DFT results

monoclinic CsRbF4 (C2/m)
functional: r2SCAN
unit-cell volume: 230.9 Å³
number of formula units Z: 2
volume per atom: 19.25 Å³

monoclinic Ca4BiO(BO3)3 (Cm)
functional: r2SCAN
unit-cell volume: 459.0 Å³
number of formula units Z: 2
volume per atom: 12.75 Å³

monoclinic PtCuAl4 (C2/m)
functional: PET-OMat-S (machine-learned potential)
unit-cell volume (24 atoms): 404.6 Å³

tetragonal Ag2ZnI4 (I-4)
functional: PBEsol
unit-cell volume: 472.5 Å³
number of formula units Z: 2

Cu2Cd3(PO4)4 (P1)
functional: r2SCAN+U
unit-cell volume (Z = 1): 324.0 Å³
volume per atom: 12.96 Å³

VRuSi (F-43m)
functional: PBEsol
unit-cell volume: 181.2 Å³
number of formula units Z: 4

hexagonal BaSr2Cl6 (P-6)
functional: PBEsol
unit-cell volume: 230.8 Å³
number of atoms in the cell: 9

tetragonal TaW2 (I4/mmm)
functional: PET-OMAD-S (machine-learned potential)
unit-cell volume: 97.74 Å³
number of atoms in the cell: 6

VTiSi (P4/nmm)
functional: r2SCAN
unit-cell volume (Z = 2): 85.53 Å³

tetragonal V3MoRu2 (P4/mmm)
functional: r2SCAN
unit-cell volume (Z = 1): 81.91 Å³
volume per atom: 13.65 Å³

monoclinic Cu3NiO6 (C2/m)
functional: r2SCAN+U
unit-cell volume (Z = 2): 211.8 Å³

orthorhombic AgSn2InTe4 (Cmmm)
functional: PBEsol
unit-cell volume (16 atoms): 454.2 Å³
volume per atom: 28.39 Å³

tetragonal La2Pd2PSbO2 (P4mm)
functional: PBEsol
unit-cell volume: 149.0 Å³
number of formula units Z: 1

tetragonal ordered Al0.5Ga0.5P (P-4m2)
functional: PET-OMAD-S (machine-learned potential)
unit-cell volume (4 atoms): 81.18 Å³
volume per atom: 20.29 Å³

tetragonal LaAgAl6 (P4/mmm)
functional: r2SCAN
unit-cell volume (8 atoms): 162.8 Å³
volume per atom: 20.35 Å³

orthorhombic Ho2O2BrCl (Pmma)
functional: PBE
unit-cell volume: 263.9 Å³
number of formula units Z: 2
volume per atom: 21.99 Å³